Computed values

VTiSi4 (F222); DFT-PBEsol; bulk modulus: 169 GPa
B2 ScCd; DFT-PBEsol; bulk modulus: 76 GPa